DFT results

* gadolinium pyrogermanate [C2/m]: SevenNet-0 (machine-learned potential) conventional cell volume (Z = 2) 329.2 Å³, volume per atom 14.96 Å³
* InGaAl8P8Sb2 [C2]: DFT (PBEsol) conventional cell volume (40 atoms) 896.1 Å³
* VPd6Pt3 [Pm]: r2SCAN meta-GGA conventional cell volume 148.1 Å³, number of formula units Z 1, volume per atom 14.81 Å³
* Li3MgGeP3 [Cm]: r2SCAN meta-GGA conventional cell volume 294.4 Å³, number of atoms in the cell 16, volume per atom 18.40 Å³
* cubic STO [Pm-3m]: DFT (PBEsol) conventional cell volume (Z = 1) 59.31 Å³, volume per atom 11.86 Å³
* V2CN [P-6m2]: optB88-vdW conventional cell volume 41.30 Å³, number of atoms in the cell 4, volume per atom 10.33 Å³
* MoTaS2Se2 [P-6m2]: rVV10 conventional cell volume (Z = 1) 123.9 Å³
* SnGeO4 [I41/a]: revPBE conventional cell volume 268.6 Å³, number of formula units Z 4